DFT results

1. RhNi7 (Fm-3m): DFT-PBEsol conventional cell volume 348.5 Å³, number of formula units Z 4